Calculated properties

Mg3Ir2In2 in R-3m was studied in r²SCAN, where its product of resistivity and electron mean free path along the least favourable axis equals 28.3 ×10⁻¹⁶ Ω m².

BaMgAg2Au in Imm2, orthorhombic was studied in r²SCAN, where its product of resistivity and electron mean free path along the least favourable axis equals 18.2 ×10⁻¹⁶ Ω m².

Within r2SCAN+rVV10, Bi4As3Se in Pm, monoclinic is found to have a product of resistivity and electron mean free path along the least favourable axis of 30.0 ×10⁻¹⁶ Ω m².

Sr2PdCu6Si in R-3m, rhombohedral was studied in r²SCAN, where its product of resistivity and electron mean free path along the least favourable axis equals 34.3 ×10⁻¹⁶ Ω m².

Within r²SCAN, Ba2PdIn3 in Cm is found to have a product of resistivity and electron mean free path along the least favourable axis of 93.4 ×10⁻¹⁶ Ω m².

Within r²SCAN, Pd6Au2Zn in C2/m, monoclinic is found to have a product of resistivity and electron mean free path along the least favourable axis of 17.3 ×10⁻¹⁶ Ω m².

Within r2SCAN+rVV10, Te3Se in Cmmm, orthorhombic is found to have a product of resistivity and electron mean free path along the least favourable axis of 7.16 ×10⁻¹⁶ Ω m².

Within r2SCAN+rVV10, Ho6FeBi2 in P-62m, hexagonal is found to have a product of resistivity and electron mean free path along the least favourable axis of 39.6 ×10⁻¹⁶ Ω m² and a transport spin polarization of 27 %.

Y4PdAu3 in Pmm2 was studied in r²SCAN, where its product of resistivity and electron mean free path along the least favourable axis equals 28.6 ×10⁻¹⁶ Ω m².

Within r²SCAN, ZrCu3Ge2 in C2/m, monoclinic is found to have a product of resistivity and electron mean free path along the least favourable axis of 24.7 ×10⁻¹⁶ Ω m².

Zr6In2ON in I4/mmm was studied in r²SCAN, where its product of resistivity and electron mean free path along the least favourable axis equals 22.0 ×10⁻¹⁶ Ω m².

Within r²SCAN, Zr3Ni3Zn in Cmcm is found to have a product of resistivity and electron mean free path along the least favourable axis of 25.7 ×10⁻¹⁶ Ω m².